Simulation summary

Formula  Space group  Method  Energy relative to the ordered F-43m structure [meV per atom]
ZrRuCoGa  P4/nmm  MACE-MPA-0 (machine-learned potential)  -8.499